At the r2SCAN+rVV10 level, TiO(SeO3) (P21/c) shows a formation energy of -2.0 eV per atom.
According to DFT (PBEsol), orthorhombic Cd₂GaLi₂Mg (#51) has a formation energy of -0.2 eV per atom.
At the DFT (PBEsol) level, trigonal AgAuInSn (#156) shows a formation energy of -0.1 eV per atom.
At the DFT (PBEsol) level, cubic Al₄CoNi₃ (#229) shows a formation energy of -0.7 eV per atom.
According to HSE06 hybrid DFT, triclinic bismuth oxyfluoride (BiOF) (#1) has a formation energy of -1.6 eV per atom.
At the r2SCAN+rVV10 level, Sb4As2Te3 (P-3m1) shows a formation energy of 0.0 eV per atom.
At the PET-OMAD-S (machine-learned potential) level, tetragonal AlBN₂ (#115) shows a formation energy of -1.1 eV per atom.
At the r2SCAN+rVV10 level, orthorhombic metatitanic acid (TiO(OH)₂) (#44) shows a formation energy of -2.1 eV per atom.
According to r2SCAN+rVV10, cubic Na3PSe4 (I-43m) has a formation energy of -0.9 eV per atom.
According to r2SCAN+U+rVV10, orthorhombic Cl₆MnV₂ (#34) has a formation energy of -1.6 eV per atom.
According to r2SCAN meta-GGA, SrCaPd2 (Fm-3m) has a formation energy of -0.6 eV per atom.
At the r2SCAN meta-GGA level, triclinic NiP₃Si₂ (#1) (no spin) shows a formation energy of -0.3 eV per atom.
According to r2SCAN meta-GGA, cubic SiTaTc₂ (#225) has a formation energy of -0.5 eV per atom.
According to r2SCAN+rVV10, rhombohedral manganese tellurite (MnTeO₃) (#161) has a formation energy of -1.3 eV per atom.
At the SCAN level, orthorhombic Ga₃PSb₂ (#44) shows a formation energy of -0.2 eV per atom.
According to PET-OMAD-S (machine-learned potential), tetragonal ordered Nb₀.₅Ta₀.₅C (#129) has a formation energy of -0.7 eV per atom.